compound; space group; system; functional; remark; result
amorphous N₀.₃₆B₀.₃₅Si₀.₂₉ (2.561 g/cc); -; -; r2SCAN+rVV10; a learned potential made the glass; "vibrational entropy at 300 K 1.31 k_B per atom; zero-point energy 118 meV/atom"
YV₂Al₄; I4/mmm; (101)-oriented surface, 4.1 Å film; PBEsol+DMFT; -; electronic heat capacity coefficient γ 47.593 mJ/(mol K²)
Sr₄Fe₃RuO₁₂; P4/mmm; -; r2SCAN+U; -; "energy above hull 7 meV/atom; states at Fermi level 0.05 per eV per atom; unenhanced Sommerfeld coefficient 2.6 mJ/(mol K²); density 5.73 g/cm³"
PtZn₅; P-62m; -; r2SCAN meta-GGA; -; "energy above hull 31 meV/atom; cohesive energy 2.47 eV/atom; states at Fermi level 0.24 per eV per atom; unenhanced Sommerfeld coefficient 3.42 mJ/(mol K²); density 10.34 g/cm³; formation energy with spin-orbit coupling -0.282 eV/atom"